Crystal	Symmetry	Case	Method	Result	measured
TaNb2Pd	Cmmm	-	DFT-r2SCAN	energy above hull 27 meV/atom; cohesive energy 6.41 eV/atom; states at Fermi level 0.81 per eV per atom; unenhanced Sommerfeld coefficient 7.64 mJ/(mol K²); density 11.48 g/cm³; formation energy with spin-orbit coupling -0.177 eV/atom	-
ZrPtCuSi2	I-4m2	-	DFT-r2SCAN	energy above hull 0.0 meV/atom; cohesive energy 5.70 eV/atom; states at Fermi level 0.24 per eV per atom; unenhanced Sommerfeld coefficient 2.80 mJ/(mol K²); density 8.91 g/cm³; formation energy with spin-orbit coupling -0.772 eV/atom	-
half-Heusler YNiBi	-	-	r2SCAN, harmonic	ratio of the lowest phonon gap's upper edge to its lower (1 if there is no gap) by r2SCAN 1.12; zero-point energy by r2SCAN 24.8 meV per atom; vibrational entropy at 298 K by r2SCAN 113.7 J/(mol K)	-
Zr2MoAg	P4/mmm	-	PBEsol+DMFT	electronic heat capacity coefficient γ 8.980 mJ/(mol K²)	-
ordered In0.125Ga0.875As	F-43m	-	DFT-r2SCAN	vibrational entropy (50 K) 7.4 J/(mol K); vibrational entropy (100 K) 22.4 J/(mol K); vibrational entropy (200 K) 48.2 J/(mol K); vibrational entropy (298 K) 66.2 J/(mol K); vibrational entropy (600 K) 99.8 J/(mol K); vibrational entropy (1000 K) 125.0 J/(mol K)	-
AgAu5Zn2	Immm	-	DFT-r2SCAN	energy above hull 50 meV/atom; cohesive energy 2.97 eV/atom; states at Fermi level 0.28 per eV per atom; unenhanced Sommerfeld coefficient 5.20 mJ/(mol K²); density 15.03 g/cm³; formation energy with spin-orbit coupling -0.112 eV/atom	-
Nb3SiB	Cmcm	-	DFT-r2SCAN	energy above hull 105 meV/atom; cohesive energy 6.68 eV/atom; states at Fermi level 0.31 per eV per atom; unenhanced Sommerfeld coefficient 3.60 mJ/(mol K²); density 7.08 g/cm³	-
CH4LiN3	P21/c	-	r2SCAN+rVV10	isochoric heat capacity (50 K) 11.7 J/(mol K); isochoric heat capacity (100 K) 32.4 J/(mol K); isochoric heat capacity (200 K) 64.8 J/(mol K); isochoric heat capacity (298 K) 91.8 J/(mol K); isochoric heat capacity (600 K) 144.0 J/(mol K); isochoric heat capacity (1000 K) 175.5 J/(mol K)	-
InTi4S8	R-3m	-	DFT-r2SCAN	energy above hull 13 meV/atom; cohesive energy 4.87 eV/atom; states at Fermi level 0.32 per eV per atom; unenhanced Sommerfeld coefficient 9.9 mJ/(mol K²); density 3.36 g/cm³	-
ScNb2Si	P4/mmm	at the lattice parameters of ScNb2Al	PBEsol+DMFT	electronic heat capacity coefficient γ 9.096 mJ/(mol K²)	-
HfNiIrAl	F-43m	-	DFT-r2SCAN	energy above hull 9 meV/atom; cohesive energy 6.29 eV/atom; states at Fermi level 0.05 per eV per atom; unenhanced Sommerfeld coefficient 0.44 mJ/(mol K²); density 12.75 g/cm³; formation energy with spin-orbit coupling -0.855 eV/atom	-
CrNiCo4Al2	R-3m	-	PBEsol+DMFT	electronic heat capacity coefficient γ 97.60 mJ/(mol K²)	-
Ca3PdN	Pm-3m	-	DFT-r2SCAN	energy above hull 58 meV/atom; cohesive energy 3.78 eV/atom; states at Fermi level 0.47 per eV per atom; unenhanced Sommerfeld coefficient 5.55 mJ/(mol K²); density 3.67 g/cm³	-
B1 rubidium fluoride (RbF)	-	-	DFT-r2SCAN	vibrational entropy (50 K) 11.8 J/(mol K); vibrational entropy (100 K) 32.0 J/(mol K); vibrational entropy (200 K) 61.2 J/(mol K); vibrational entropy (298 K) 79.8 J/(mol K); vibrational entropy (600 K) 114.0 J/(mol K); vibrational entropy (1000 K) 139.4 J/(mol K)	standard entropy = 75.3 J/(mol K) (rock-salt, 298 K)
MnGeAsO	P4/nmm	-	r2SCAN+rVV10	energy above hull 471 meV/atom; cohesive energy 3.89 eV/atom; states at Fermi level 0.37 per eV per atom; unenhanced Sommerfeld coefficient 3.48 mJ/(mol K²); density 5.50 g/cm³	-
Na3UTi2S6	C2/m	-	DFT-r2SCAN	energy above hull 18 meV/atom; cohesive energy 4.63 eV/atom; states at Fermi level 0.33 per eV per atom; unenhanced Sommerfeld coefficient 9.2 mJ/(mol K²); density 4.10 g/cm³; formation energy with spin-orbit coupling -1.648 eV/atom	-
ZrSe2S	P2_1/m	-	r2SCAN+rVV10	isochoric heat capacity (50 K) 28.8 J/(mol K); isochoric heat capacity (100 K) 59.2 J/(mol K); isochoric heat capacity (200 K) 84.8 J/(mol K); isochoric heat capacity (298 K) 92.4 J/(mol K); isochoric heat capacity (600 K) 98.0 J/(mol K); isochoric heat capacity (1000 K) 99.2 J/(mol K)	-
U2RhC2	I4/mmm	-	PBEsol, quasi-harmonic to first order, at constant pressure, with the electrons' part, if any	heat capacity at constant pressure at 300 K by PBEsol 112.0 J/(mol K)	-
Ni2ZrSb	P6_3/mmc	-	r2SCAN, quasi-harmonic to first order, at constant pressure, with the electrons' part, if any	heat capacity at constant pressure at 300 K by r2SCAN 98.8 J/(mol K)	-
Pt5GaBi	P4/mmm	-	DFT-r2SCAN	energy above hull 84 meV/atom; cohesive energy 5.06 eV/atom; states at Fermi level 0.31 per eV per atom; unenhanced Sommerfeld coefficient 5.11 mJ/(mol K²); density 17.04 g/cm³; formation energy with spin-orbit coupling -0.203 eV/atom	-
Al2Hf5N3	R-3m	-	DFT-r2SCAN	energy above hull 33 meV/atom; cohesive energy 6.65 eV/atom; states at Fermi level 0.34 per eV per atom; unenhanced Sommerfeld coefficient 8.0 mJ/(mol K²); density 11.09 g/cm³; formation energy with spin-orbit coupling -1.315 eV/atom	-
Y2ZrNiCu2Al3	Amm2	-	DFT-r2SCAN	energy above hull 30 meV/atom; cohesive energy 4.65 eV/atom; states at Fermi level 0.72 per eV per atom; unenhanced Sommerfeld coefficient 15.21 mJ/(mol K²); density 5.52 g/cm³	-
Y3Hf2N5	R-3m	-	r2SCAN, harmonic	ratio of the lowest phonon gap's upper edge to its lower (1 if there is no gap) by r2SCAN 1.39; zero-point energy by r2SCAN 59.3 meV per atom; vibrational entropy at 298 K by r2SCAN 205 J/(mol K)	-
caesium arsenate (Cs3AsO4)	Pnma	-	DFT-r2SCAN	isochoric heat capacity (50 K) 82.4 J/(mol K); isochoric heat capacity (100 K) 117.6 J/(mol K); isochoric heat capacity (200 K) 149.6 J/(mol K); isochoric heat capacity (298 K) 167.2 J/(mol K); isochoric heat capacity (600 K) 188.8 J/(mol K); isochoric heat capacity (1000 K) 195.2 J/(mol K)	-
La3Pd4Al4	I-43m	-	DFT-r2SCAN	energy above hull 89 meV/atom; cohesive energy 4.66 eV/atom; states at Fermi level 1.08 per eV per atom; unenhanced Sommerfeld coefficient 28.0 mJ/(mol K²); density 6.59 g/cm³	-
Sr3Zn3Ga	C2/m	-	DFT-r2SCAN	energy above hull 19 meV/atom; cohesive energy 2.10 eV/atom; states at Fermi level 0.65 per eV per atom; unenhanced Sommerfeld coefficient 10.71 mJ/(mol K²); density 4.50 g/cm³	-
Nd3SbO7	Cmcm	-	DFT-r2SCAN	vibrational entropy (50 K) 21 J/(mol K); vibrational entropy (100 K) 68 J/(mol K); vibrational entropy (200 K) 164 J/(mol K); vibrational entropy (298 K) 244 J/(mol K); vibrational entropy (600 K) 412 J/(mol K); vibrational entropy (1000 K) 548 J/(mol K)	-
ZrRuCo4	F-43m	-	PBEsol+DMFT	electronic heat capacity coefficient γ 71.94 mJ/(mol K²)	-
LiHoSe2	R-3m	-	DFT-r2SCAN	isochoric heat capacity (50 K) 34.8 J/(mol K); isochoric heat capacity (100 K) 71.2 J/(mol K); isochoric heat capacity (200 K) 91.2 J/(mol K); isochoric heat capacity (298 K) 95.6 J/(mol K); isochoric heat capacity (600 K) 98.8 J/(mol K); isochoric heat capacity (1000 K) 99.2 J/(mol K)	-
AlGeSe	R-3m	-	r2SCAN+rVV10	isochoric heat capacity (50 K) 19.8 J/(mol K); isochoric heat capacity (100 K) 39.6 J/(mol K); isochoric heat capacity (200 K) 60.3 J/(mol K); isochoric heat capacity (298 K) 67.5 J/(mol K); isochoric heat capacity (600 K) 72.9 J/(mol K); isochoric heat capacity (1000 K) 74.1 J/(mol K)	-
La8CoNi2Rh	P2/m	-	DFT-r2SCAN	energy above hull 70 meV/atom; cohesive energy 4.45 eV/atom; states at Fermi level 0.78 per eV per atom; unenhanced Sommerfeld coefficient 22.1 mJ/(mol K²); density 6.25 g/cm³	-
Ca2Pd3ZnSi4	P-4m2	-	DFT-r2SCAN	energy above hull 53 meV/atom; cohesive energy 4.32 eV/atom; states at Fermi level 0.35 per eV per atom; unenhanced Sommerfeld coefficient 8.4 mJ/(mol K²); density 5.49 g/cm³	-